DFT results

According to r2SCAN+rVV10, tetragonal Yb2Cs2AsP (P4mm) has a volume of 34.3 Å³/atom.
According to DFT (r2SCAN), orthorhombic Fe5YP3 (Pnma) has a mean Bader basin volume (Y) of 13.6 Å³, a mean Bader basin volume (Fe) of 11.1 Å³ and a mean Bader basin volume (P) of 16.9 Å³.